{"formula": "Hf3 Mg1 Rh4", "sg": "R-3m, No. 166", "xc": "r²SCAN", "unscreened plasma energy of the conduction electrons [eV]": 5.06, "minimum principal-axis bare plasma energy ħω_p,min [eV]": 4.93, "energy of the lowest plasmon mode [eV]": 12.67, "opaque-surface solar absorptance α_sol [%]": 47, "daylight transmittance of a 10 nm film [%]": 43, "width of the photon-energy range with hyperbolic dispersion [eV]": 0.00}
{"formula": "Cu1 Mn1 Rh1 Sn1", "sg": "F-43m, No. 216", "xc": "r²SCAN", "unscreened plasma energy of the conduction electrons [eV]": 6.23, "energy of the lowest plasmon mode [eV]": 13.95, "opaque-surface solar absorptance α_sol [%]": 43, "daylight transmittance of a 10 nm film [%]": 36, "average interband ε₂ between 800 and 2500 nm": 11}
{"formula": "Mn1 Ni1 Zn2", "sg": "I4/mmm, No. 139", "xc": "r²SCAN", "unscreened plasma energy of the conduction electrons [eV]": 6.29, "minimum principal-axis bare plasma energy ħω_p,min [eV]": 5.82, "energy of the lowest plasmon mode [eV]": 14.31, "plasmonic figure of merit −ε′/ε″ at 633 nm": 0.02, "opaque-surface solar absorptance α_sol [%]": 39, "daylight transmittance of a 10 nm film [%]": 26}
{"formula": "Al1 Hf1 Zr2", "sg": "P4/mmm, No. 123", "xc": "r²SCAN", "unscreened plasma energy of the conduction electrons [eV]": 3.70, "minimum principal-axis bare plasma energy ħω_p,min [eV]": 3.46, "energy of the lowest plasmon mode [eV]": 16.46, "opaque-surface solar absorptance α_sol [%]": 38, "daylight transmittance of a 10 nm film [%]": 18, "width of the photon-energy range with hyperbolic dispersion [eV]": 0.00}
{"formula": "Al4 Ca2 Cu1 Pd3", "sg": "P-4m2, No. 115", "xc": "r²SCAN", "unscreened plasma energy of the conduction electrons [eV]": 5.32, "minimum principal-axis bare plasma energy ħω_p,min [eV]": 4.27, "energy of the lowest plasmon mode [eV]": 12.43, "plasmonic figure of merit −ε′/ε″ at 633 nm": 1.4, "opaque-surface solar absorptance α_sol [%]": 23, "daylight transmittance of a 10 nm film [%]": 38}
{"formula": "Cu3Al", "sg": "Pnma", "xc": "r²SCAN", "unscreened plasma energy of the conduction electrons [eV]": 6.84, "minimum principal-axis bare plasma energy ħω_p,min [eV]": 6.65, "energy of the lowest plasmon mode [eV]": 14.93, "plasmonic figure of merit −ε′/ε″ at 633 nm": 2.1, "opaque-surface solar absorptance α_sol [%]": 23, "daylight transmittance of a 10 nm film [%]": 47}
{"formula": "Ti3Nb", "sg": "I4/mmm", "xc": "r²SCAN", "unscreened plasma energy of the conduction electrons [eV]": 4.06, "minimum principal-axis bare plasma energy ħω_p,min [eV]": 3.95, "energy of the lowest plasmon mode [eV]": 9.85, "plasmonic figure of merit −ε′/ε″ at 633 nm": 0.07, "opaque-surface solar absorptance α_sol [%]": 36, "daylight transmittance of a 10 nm film [%]": 24}
{"formula": "Au1 Ba1 Zn2", "sg": "Cmcm, No. 63", "xc": "r²SCAN", "unscreened plasma energy of the conduction electrons [eV]": 3.92, "minimum principal-axis bare plasma energy ħω_p,min [eV]": 2.69, "energy of the lowest plasmon mode [eV]": 7.71, "plasmonic figure of merit −ε′/ε″ at 633 nm": 0.55, "opaque-surface solar absorptance α_sol [%]": 38, "daylight transmittance of a 10 nm film [%]": 32}